{"formula": "MnTe", "sg": "Cmc21, No. 36", "xc": "PBEsol", "volume of the conventional unit cell [Å³]": 232.0, "number of formula units Z": 4, "volume per atom [Å³]": 29.00}
{"formula": "GeSi2", "sg": "P21/m", "xc": "r²SCAN", "unit-cell volume [Å³]": 251.2, "number of atoms in the cell": 12, "volume per atom [Å³]": 20.93}
{"formula": "ZrIr4Zn", "sg": "F-43m", "xc": "MACE-MPA-0 (machine-learned potential)", "volume of the conventional unit cell [Å³]": 394.1, "number of atoms in the cell": 24, "volume per atom [Å³]": 16.42}
{"formula": "ScKSnS4", "sg": "Imma, No. 74", "xc": "HSE06", "unit cell volume [Å³]": 722.8, "number of formula units Z": 4}